DFT results

- Cs$_{2}$S$_{3}$Si (C2/m, No. 12): r2SCAN+rVV10 rms displacement at 298 K (S, a) 0.172 Å, rms displacement at 298 K (S, b) 0.160 Å, rms displacement at 298 K (S, c) 0.159 Å
- Ba$_{2}$CaS$_{4}$Sr (P2/m, No. 10): r2SCAN+rVV10 rms displacement at 298 K (Ca, a) 0.102 Å, rms displacement at 298 K (Ca, b) 0.104 Å, rms displacement at 298 K (Ca, c) 0.098 Å, rms displacement at 298 K (S, a) 0.098 Å, rms displacement at 298 K (S, b) 0.097 Å, rms displacement at 298 K (S, c) 0.098 Å